Simulation summary

Crystal, Symmetry, Functional, Cv (T = 50 K) [J/(mol K)], Cv (T = 100 K) [J/(mol K)], Cv (T = 200 K) [J/(mol K)], Cv (T = 298 K) [J/(mol K)], Cv (T = 600 K) [J/(mol K)], Cv (T = 1000 K) [J/(mol K)], measured
B-type aluminum metaphosphate (AlP3O9), -, DFT-r2SCAN, 21, 62, 140, 191, 269, 300, -
HfRh3, No. 221, DFT-r2SCAN, 28.4, 67.6, 90.0, 95.2, 98.4, 99.2, -
Ca2LaInTe4, No. 10, r2SCAN+rVV10, 107.2, 164.8, 189.6, 195.2, 198.4, 199.2, -
LaBiIn2Te4, No. 10, r2SCAN+rVV10, 137.6, 179.2, 194.4, 196.8, 199.2, 199.2, -
VPd2, No. 71, DFT-r2SCAN, 18.6, 47.4, 66.0, 70.8, 73.8, 74.4, -
ordered BaI1.5Br0.5, No. 12, r2SCAN+rVV10, 51.3, 67.2, 72.9, 73.8, 74.7, 74.7, -
Pb6SeS5, No. 12, r2SCAN+rVV10, 160, 240, 281, 290, 298, 299, -
Sr3InCrO6, No. 167, r2SCAN+U, 36, 103, 189, 227, 261, 270, -
BaSr2CaSe4, P2/m, r2SCAN+rVV10, 86.4, 155.2, 186.4, 193.6, 198.4, 199.2, -
NiCo2F6, P42/mnm, r2SCAN+U, 28.8, 86.4, 160.2, 189.9, 215.1, 220.5, -
Ag3(AsF6)F6, No. 2, DFT-r2SCAN, 98, 182, 283, 331, 379, 392, -
Ge2P2S6, P21/c, DFT-r2SCAN, 65, 126, 188, 215, 239, 246, -
SrCrP2O7, P21/c, r2SCAN+U, 31, 80, 143, 182, 238, 260, -
AGGS (AgGaGeS4), No. 82, DFT-r2SCAN, 49.0, 92.4, 139.3, 156.1, 169.4, 172.9, "AgGaGeS4 (Fdd2): heat capacity = 169 J/(mol K) (single crystal, 298 K)"
Ba2Cd2Sb3, C2/m, r2SCAN+rVV10, 101.5, 149.1, 167.3, 171.5, 173.6, 174.3, -
C6H12N6O10Zn, No. 2, r2SCAN+rVV10, 88, 189, 312, 406, 595, 710, -
BaAs2O6, No. 15, DFT-r2SCAN, 32.4, 71.1, 126.9, 162.0, 203.4, 216.0, -
LaY3O6, No. 206, DFT-r2SCAN, 29, 87, 170, 206, 237, 245, -
tricopper silicide (Cu3Si), No. 139, DFT-r2SCAN, 21.2, 57.2, 85.2, 92.8, 98.0, 99.2, -
orthorhombic iron(II) disulfide (FeS2), -, DFT-r2SCAN, 2.7, 18.6, 48.3, 60.9, 71.1, 73.5, heat capacity = 62 J/(mol K) (marcasite)
orthorhombic indium tungstate (In2W3O12), -, DFT-r2SCAN, 85, 172, 269, 318, 384, 408, -
potassium nitrate phase IV (KNO3), -, DFT-r2SCAN, 35.5, 60.0, 74.0, 84.0, 105.0, 116.0, heat capacity = 96.29 J/(mol K) (298 K)
Mg2CdO3, Cc, DFT-r2SCAN, 18.0, 43.2, 88.8, 114.6, 139.2, 145.8, -
ScSn2, No. 141, DFT-r2SCAN, 30.9, 56.1, 69.3, 72.3, 74.1, 74.7, -
magnesium triflate (MgC2S2O6F6), No. 148, r2SCAN+rVV10, 66, 126, 209, 265, 355, 394, -
NaFeF3, Pnma, r2SCAN+U, 22.5, 59.0, 97.0, 110.0, 121.0, 123.5, -
SnGeO3, No. 15, DFT-r2SCAN, 22.5, 51.0, 82.0, 97.5, 115.5, 121.0, -
LaCoSi3, No. 107, DFT-r2SCAN, 19.5, 58.0, 98.5, 111.5, 121.0, 123.5, -
Dy(SeO3)Cl, No. 62, DFT-r2SCAN, 35.4, 69.6, 103.8, 120.6, 139.8, 145.8, -
Sr3VN3, Cmcm, DFT-r2SCAN, 35.7, 84.0, 128.1, 147.0, 165.9, 171.5, -
In5Bi3, I4/mcm, r2SCAN+rVV10, 153.6, 185.6, 196.0, 197.6, 199.2, 199.2, -
Sr2C3, Fdd2, DFT-r2SCAN, 25.0, 53.5, 81.0, 93.5, 110.5, 118.0, -